Calculated properties

| Crystal | Space group | Case | Method | Remark | Result |
|---|---|---|---|---|---|
| P-3m1 Co2AlSi2(11-20) on F-43m GaP(110) | - | - | r2SCAN+rVV10 with HSE06 band edges | this method failed a lab check: a barrier's change between two metals on one substrate | electron barrier 1.15 eV; hole barrier 1.06 eV |
| MoO2 | - | (111) film, about 8 Å thick, with Se for the outermost O | DFT-PBEsol | - | work function 4.91 eV |
| TiFeP | P-62m | - | DFT-PBEsol | - | volume 11.9 Å³ per atom |
| Y2IrO6 | P21/c | - | DFT-r2SCAN | without LO-TO splitting | top optical phonon 719 cm⁻¹ |